Compound, Symmetry, Method, Shear modulus [GPa], Young's modulus [GPa], Poisson ratio, Density [g/cm³], Hydrostatic bulk modulus [GPa], Universal anisotropy index
La2Zn3Ga4Al, "P-4m2, No. 115", r2SCAN meta-GGA, 46.0, 116, 0.26, 6.59, 79.6, 0.42